AgNiF$_{6}$ (P2$_{1}$/c) (at a temperature of 600 K) was studied in r2SCAN+U, where its κ$_{L}$ equals 3.6 W m⁻¹ K⁻¹, its isotopically pure lattice thermal conductivity equals 3.6 W m⁻¹ K⁻¹, its lattice thermal conductivity at a crystallite size of 100 nm equals 3.1 W m⁻¹ K⁻¹, its lattice component of thermal diffusivity equals 1.1 mm²/s, its volumetric heat capacity at constant volume equals 3.19 MJ/(m³ K) and its specific-heat-weighted anharmonic phonon linewidth in percent of frequency equals 6.4.
AgNiPd2O6 (C2/m) (at 600 K) was studied in r2SCAN+U, where its κ$_{L}$ along a equals 4.4 W m⁻¹ K⁻¹, its phonon thermal conductivity along b equals 4.5 W m⁻¹ K⁻¹ and its lattice thermal conductivity along [001] equals 0.98 W m⁻¹ K⁻¹.